First-principles data

BaSrMgIn (space group F-43m, #216) by PET-OMat-S (machine-learned potential) → lowest Γ-point phonon frequency excluding acoustic modes (imaginary reported as negative) 66.05 cm^-1
ordered NiIn0.25Al0.75 (space group P4/mmm, #123) by PET-OMat-S (machine-learned potential) → lowest Γ-point phonon frequency excluding acoustic modes (imaginary reported as negative) 86.75 cm^-1
Ta2Nb2CN (space group P3m1, #156), -2% biaxial strain in the (11-20) plane by PET-OMat-S (machine-learned potential) → lowest Γ-point phonon frequency excluding acoustic modes (imaginary reported as negative) 54.95 cm^-1
Ir4Cu3Al (space group I4/mmm, #139) by PET-OMAD-S (machine-learned potential) → lowest Γ-point phonon frequency excluding acoustic modes (imaginary reported as negative) 84.31 cm^-1
Cs2Cd2SSe2 (space group C2/m, #12), +2% biaxial strain in the (100) plane by HSE06 → lowest Γ-point phonon frequency excluding acoustic modes (imaginary reported as negative) 28.32 cm^-1
monoclinic HfMo2O8 (space group C2/c, #15), +3% uniaxial strain along [100], other dimensions held by PET-OMat-S (machine-learned potential) → lowest Γ-point phonon frequency excluding acoustic modes (imaginary reported as negative) 62.18 cm^-1
1T-PtS2, +3% biaxial strain in the (10-10) plane by LDA → lowest Γ-point phonon frequency excluding acoustic modes (imaginary reported as negative) 286.1 cm^-1
TaMoAuPt (space group Pmmm, #47), on the lattice of TaMoRhPt by GGA-PBEsol → lowest Γ-point phonon frequency excluding acoustic modes (imaginary reported as negative) 108.0 cm^-1
K2MgGeSe4 (space group I-42m), +2.4% biaxial strain in the (110) plane by GGA-PBEsol → lowest Γ-point phonon frequency excluding acoustic modes (imaginary reported as negative) 75.47 cm^-1, orientationally averaged electronic relative permittivity εr,∞ 5.382, n_avg (long-wavelength limit, mean over directions) 2.320
LaInS2 (space group R-3m) by MACE-MPA-0 (machine-learned potential) → lowest Γ-point phonon frequency excluding acoustic modes (imaginary reported as negative) 33.82 cm^-1
Al4NP2Sb (space group P-4m2), -0.8% biaxial strain in the (110) plane by MACE-MPA-0 (machine-learned potential) → lowest Γ-point phonon frequency excluding acoustic modes (imaginary reported as negative) 68.03 cm^-1
Mo2Ru4IrAl (space group R-3m, #166) by GGA-PBEsol → lowest Γ-point phonon frequency excluding acoustic modes (imaginary reported as negative) 113.3 cm^-1